First-principles data

Within r²SCAN, Na2CdGe2S6 (Cc) is found to have a unit cell volume (Z = 4) of 1073 Å³. Ta5Ni (P4/mmm, tetragonal) was studied in EAM (force field), where its unit cell volume (Z = 1) equals 100.2 Å³. Within PBEsol, Ti3Au2 (I4/mmm, tetragonal) is found to have a unit cell volume (Z = 2) of 165.3 Å³. ScRu2Si2 (I4/mmm, tetragonal) was studied in r²SCAN, where its conventional cell volume (Z = 2) equals 156.7 Å³. Within MACE-MPA-0 (machine-learned potential), InB3P2Sb2 (C2, monoclinic) is found to have a volume of the unit cell of 287.0 Å³ and a number of formula units Z of 2. ThGaSi (I-4m2, tetragonal) was studied in PBEsol, where its unit-cell volume (Z = 4) equals 249.5 Å³. Within r²SCAN, BaZn2GeSn (I4mm, tetragonal) is found to have a unit cell volume of 237.8 Å³ and a number of atoms in the cell of 10. Within PBE, ScLiC2 (P4/nmm) is found to have a volume of the unit cell of 86.76 Å³ and a number of formula units Z of 2. BaSm2CuO5 (Pnma, orthorhombic) was studied in r²SCAN+rVV10, where its unit cell volume (36 atoms) equals 513.0 Å³. Within r²SCAN, ZrMnGe (Pnma, orthorhombic) is found to have a unit cell volume (12 atoms) of 204.7 Å³. Within LDA, ordered Cd0.5Zn0.5S (P3m1, trigonal) is found to have a unit cell volume of 85.65 Å³, a number of atoms in the cell of 4 and a volume per atom of 21.41 Å³. Gd2Zr3Ir3 (P63/mcm, hexagonal) was studied in PBE+U, where its unit cell volume (Z = 2) equals 339.7 Å³ and its volume per atom equals 21.23 Å³. Within PBEsol, Cd2Zn3S3Se2 (Imm2, orthorhombic) is found to have a unit cell volume of 450.9 Å³, a number of formula units Z of 2 and a volume per atom of 22.55 Å³. Within r²SCAN+rVV10, HgPb5Bi2 (I4/mmm, tetragonal) is found to have a unit cell volume of 481.3 Å³, a number of atoms in the cell of 16 and a volume per atom of 30.08 Å³. Bi2AsS2 (C2/m, monoclinic) was studied in PET-OMat-S (machine-learned potential), where its unit-cell volume equals 537.3 Å³ and its number of atoms in the cell equals 20. TiAuZnAl (Pmmm, orthorhombic) was studied in PET-OMat-S (machine-learned potential), where its cell volume V (4 atoms) equals 63.71 Å³.